LDA predicts that Au5Mo (No. 12) has a net moment of 0.39 μB per formula unit. r²SCAN gives AgCeSi2 (No. 63) a net moment of 0.00 μB per formula unit. r2SCAN+rVV10 gives Th2CdZnAs2N2 (R-3m) a net moment of 0.00 μB per formula unit. r2SCAN+D4 gives SbPO2F4 (C2) a net moment of 0.00 μB per formula unit. r2SCAN+rVV10 gives LaICl2 (No. 11) a net moment of 0.00 μB per formula unit. r2SCAN+rVV10 predicts that CsI3Br3 (No. 1) has a net moment of 0.00 μB per formula unit. GGA-PBEsol gives Cd2La3Sr (No. 123) a net moment of 0.00 μB per formula unit. r2SCAN+U gives AgCoAsO4 (I-4) a net moment of 3.00 μB per formula unit. r²SCAN gives Mg2ScRuO6 (P-1) a net moment of 0.00 μB per formula unit. r²SCAN gives Cu4P3Se4 (P-1) a net moment of 0.00 μB per formula unit. r2SCAN+rVV10 predicts that Na2C2O4 (disodium oxalate) (No. 2) has a net moment of 0.00 μB per formula unit. HSEsol gives GaHTe2 (Cc) a net moment of 0.00 μB per formula unit. r²SCAN predicts that Ga6Ge5 (No. 167) has a net moment of 0.00 μB per formula unit. r2SCAN+D3 predicts that K2Mn(SO4)2·2H2O (No. 2) (remark: D3 may have made this false; in its own antiferromagnetic order) has a net moment of 0.00 μB per formula unit. r2SCAN+rVV10 gives AuCaSb (No. 194) a net moment of 0.00 μB per formula unit. r²SCAN predicts that Cs2AmNb2O7 (Cmcm) has a net moment of 0.00 μB per formula unit. r²SCAN predicts that MgCaGe2 (No. 11) has a net moment of 0.00 μB per formula unit. r2SCAN+rVV10 predicts that Rb2VSe3 (C2/m) has a net moment of 0.00 μB per formula unit. r2SCAN+rVV10 predicts that ullmannite-type IrBiS has a net moment of 0.00 μB per formula unit. r2SCAN+rVV10 gives HgAg2GeTe4 (No. 82) a net moment of 0.00 μB per formula unit. GGA-PBEsol gives Li4Mg4Pt3AuIn4 (P-43m) a net moment of 0.00 μB per formula unit. r²SCAN gives TlBi4Sb3I22 (P-1) a net moment of 0.00 μB per formula unit. r²SCAN predicts that PbNiF4 (P21/c) has a net moment of 0.00 μB per formula unit. LDA+U predicts that orthorhombic copper germanate (No. 51) (remark: not the ground state) has a net moment of 1.0 μB per formula unit.